Crystal; Symmetry; Functional; ΔE_hull [meV per atom]; Cohesive energy per atom [eV/atom]; Density of states at the Fermi level [per eV per atom]; Unrenormalised electronic heat capacity coefficient [mJ/(mol K²)]; ρ_calc [g/cc]; SOC-corrected formation energy [eV/atom]
Co₅IrGa₆; Cmmm; r2SCAN; 24; 4.21; 0.27; 7.8; 10.35; -0.223